When a neutral O self-interstitial (O<sub>i</sub>) in trigonal SrRh<sub>2</sub>O<sub>6</sub> in P-31m (27-atom cell, from the pure elements) is calculated with r2SCAN+D3(BJ)-ATM, the defect formation energy is 0.48 eV. When monoclinic BaSnP<sub>2</sub> in C2/c is calculated with r2SCAN+rVV10, the band center ε_3p − E<sub>VBM</sub> of occupied P states is -1.88 eV. We ran DFT-r2SCAN on orthorhombic Hf<sub>4</sub>SiN<sub>2</sub> in Cmcm and found that its free-carrier plasma energy without interband screening is 2.89 eV, its minimum unscreened plasma energy over polarizations is 2.16 eV, its first (lowest) plasmon energy is 18.74 eV, its fraction of incident sunlight absorbed by an opaque specimen is 46 %, its visible light transmittance of a 10 nm film is 27 % and its width of the energy range where the principal components of Re ε differ in sign is 0.00 eV. We ran r2SCAN+U on Na3CeI4Br2 in C2 and found that its saturation magnetization is 0.031 T.